Co₃Ni₁₂Bi (P4/mmm) was studied in r2SCAN, where its cell volume per atom equals 11.4 Å^3/atom.
Within BSE on r²SCAN, Cu₂CdSnSeS₃ (Cm) is found to have a sulfur K-edge XANES linear dichroic signal of 0.27 Mb and an energy of the first S K-edge peak below the conduction band minimum (BSE) of -0.3 eV.
Cs₂CdGeCl₆ (Fm3̄m) was studied in r²SCAN+rVV10, where its average QTAIM charge of Cs equals 0.88 e, its average QTAIM charge of Cd equals 1.21 e, its average QTAIM charge of Ge equals 1.22 e and its average QTAIM charge of Cl equals -0.70 e.
Within rev-vdW-DF2, Zr₂TiSe₃Te₃ (P3m1) (at 4.5 GPa) is found to have a density of electronic states g(E) within roughly 0.2 eV on either side of the Fermi level of 0.340 states/eV per atom.